DFT results

WMoTe4 in P-6m2 by r2SCAN+D3(BJ)-ATM → cell volume V 154.9 Å³, number of formula units Z 1
W2Mo2Se3Te5 in Pm by rev-vdW-DF2 → cell volume V 297.7 Å³, number of atoms in the cell 12, volume per atom 24.81 Å³
ZnCoAl4O8 in F-43m by r2SCAN+U → cell volume V (Z = 4) 530.3 Å³, volume per atom 9.470 Å³
ilmenite-type NaNbO3 in R-3 by PBEsol → unit-cell volume (hexagonal axes, Z = 6) 384.0 Å³
SnHg3ZnTe5 in R3m by HSE06 → cell volume (hexagonal axes) 1080 Å³, number of formula units Z 3
CdZn4Se2Te3 in R3m by HSE06 → cell volume (hexagonal axes) 833.2 Å³, number of formula units Z 3, volume per atom 27.77 Å³
Ba2LaInN in Cmcm by r2SCAN → unit-cell volume (20 atoms) 673.8 Å³
AlPO4 in I-4 by PBEsol → unit-cell volume (12 atoms) 187.3 Å³